| crystal | space group | case | theory | remark | result |
|---|---|---|---|---|---|
| (11-20) Eu2PI surface | R-3m | 8.5 Å film | DFT (PBEsol) | - | surface energy 0.81 J/m2 |
| Sr2FeO4 | I4/mmm | (101) surface, ending in half a plane of FeO over O | r2SCAN meta-GGA | - | tensile surface stress averaged over directions 0.1 N/m |
| CuPt3Ca2Ge4 | P-4m2 | - | r2SCAN meta-GGA | - | volume 18.5 Å³/atom |
| CaSn2Te4 | R-3m | - | r2SCAN+rVV10 | - | energy of formation -0.64 eV/atom |
| BaErAgSe3 | Cmcm | - | r2SCAN and r2SCAN+rVV10 | - | highest polar longitudinal frequency 199 cm-1 |
| IrZrSr2O6 | I4/m | - | r2SCAN meta-GGA | - | resistivity times mean free path along worst axis 34.3 ×10⁻¹⁶ Ω m²; spin polarisation of current -100 % |
| Zn2Ni3Nb | P4/mmm | - | r2SCAN meta-GGA | - | absorption of a small sphere in water (400 to 700 nm) 18 μm²/μm³; absorption of a small sphere in water (700 to 1350 nm) 4.4 μm²/μm³ |
| Ga3Cu4AgY2 | P-4m2 | neutral antisite Ga on the Y sublattice (Ga_Y), 30-atom cell, from the pure elements | r2SCAN meta-GGA | - | defect formation energy 3.35 eV |
| 77ZnO·13GeO2·10SiO2 glass | - | - | r2SCAN+rVV10 | a learned potential made the glass; this method failed its lab check; its conductivities tend to be low | Allen-Feldman thermal conductivity (100 K) 0.442 W/(m K); Allen-Feldman thermal conductivity (150 K) 0.558 W/(m K); Allen-Feldman thermal conductivity (200 K) 0.632 W/(m K); Allen-Feldman thermal conductivity (250 K) 0.680 W/(m K); Allen-Feldman thermal conductivity (400 K) 0.753 W/(m K); Allen-Feldman thermal conductivity (500 K) 0.775 W/(m K) |
| Cr2VHf2N5 | R3m | - | DFT (PBEsol) | doubtful | volume 9.6 Å³/atom |
| Hf5Ca2O12 | P1 | no spin | HSE06 hybrid DFT | - | calculated least direct gap 6.32 eV; density 8.16 g/cm³ |
| V2CSe2 | P-3m1 | - | r2SCAN+rVV10 | - | unscreened plasma energy of free electrons 1.89 eV; least unscreened plasma energy over polarisations 0.58 eV; lowest plasmon 7.85 eV; sunlight absorbed by an opaque piece 52 %; daylight through a 10 nm film 23 %; width of hyperbolic range 0.00 eV |